silver vanadium oxide AgV2O5 (Pna2_1) / r²SCAN+U / volume: 13.6 Å^3/atom
potassium zinc manganese telluride K2Zn2MnTe4 (C2/m) / r²SCAN+rVV10 / magnetic moment per atom: 0.00 Bohr magnetons per atom